Calculated properties

Fm-3m Na2S(111) on Fm-3m Na2Se(111), fit 2 was studied in r2SCAN+rVV10 with HSE06 band edges, where its valence offset (film less substrate) equals -0.528 eV and its conduction offset (film less substrate) equals 0.111 eV.
Within a dielectric-dependent hybrid + SOC, NaTaO3/Bi0.5La0.5ScO3 on a (001) GdScO3 substrate (remark: this method failed a lab check: barrier for electrons) is found to have an electron barrier from the first layer into the second of 0.521 eV.
Within r2SCAN meta-GGA, tetragonal BiGa2Co4Nb4Sb (space group I-4, No. 82) is found to have a calculated band gap of 1.05 eV.
monoclinic MgTeO4 (space group P21/c, No. 14) was studied in r2SCAN meta-GGA, where its shear modulus equals 96 GPa and its Young's modulus equals 238 GPa.
Within vdW-DF, tetragonal Ni2PdSc3 (space group P4/mmm, No. 123) is found to have an energy of formation of -0.66 eV per atom.
Within r2SCAN+rVV10, In5Bi6 (space group Immm) is found to have a colour CIELAB (L*) of 89, a colour CIELAB (a*) of 1, a colour CIELAB (b*) of -1 and a colour CIELAB (C*) of 1.
Within DFT (PBEsol), rhombohedral Al4Sc2InN7 (space group R3m, No. 160) ((0001)-plane biaxial strain: -2%) is found to have a hole mass (harmonic mean over directions) of 0.720 m_e, an energy relative to the unstrained cell of 11.49 meV/atom and a mean in-plane stress, positive in tension of -7.595 GPa.
the monoclinic SnSr2O2S2 (010) surface (space group C2/m, No. 12) (thickness t = 9.5 Å) was studied in r2SCAN+D3(BJ), where its surface electron affinity equals 1.71 eV.
Within r2SCAN+rVV10, trigonal Sc2AgNaO4 (space group P-3m1, No. 164) is found to have a density-of-states mass of the electrons of 3.70 mₑ, a density-of-states mass of the holes of 16.00 mₑ, an electrons' least distance to the next band, among the states near their edge of 1.09 eV, an electron mass in the lightest direction of 2.87 mₑ, an electron mass in the heaviest direction of 5.19 mₑ and a distance from the electrons' edge to the other spin's of 0.00 eV.
Within r2SCAN+rVV10, AgBiTe2 (space group R-3m) is found to have a states at the Fermi level of 0.036 per eV per atom.
triclinic Sm2ZnS2O14Te2 (space group P-1, No. 2) (absolute temperature 300 K) was studied in r2SCAN meta-GGA, where its frequency below which heat is carried in 100 nm grains (50%) equals 46 cm-1.
Within r2SCAN with HSE06 band edges, Zr_{Lu} in monoclinic WLu2O6 (space group P2/c, No. 13) (4g (0.3, 0.32, 0.92)) (remark: further charges may be stable) is found to have a zero phonon line (hole capture at charge 0) of 3.74 eV, a relaxation energy (hole capture at charge 0) of 0.83 eV, a mean phonon energy (hole capture at charge 0) of 78 meV, a lower bound on the Huang Rhys factor (hole capture at charge 0) of 10.7, a classical barrier to nonradiative capture (hole capture at charge 0) of 2.53 eV and an emission peak if radiative (hole capture at charge 0) of 2.90 eV.